crystal	symmetry	system	functional	remark	result
ScAu8Zn2	C2/m	-	DFT-r2SCAN	-	N_3d(E_F) of Sc in states/(eV·Sc atom) 0.48; N_5d(E_F) of Au in states/(eV·Au atom) 0.049; N_3d(E_F) of Zn in states/(eV·Zn atom) 0.004
YCuO₃	Pnma, #62	neutral O vacancy (V_O) (next to 1 Cu), supercell of 40 atoms	DFT-PBEsol	doubtful	net spin magnetisation per cell 0.146 μB; largest atomic spin magnetic moment 0.173 μB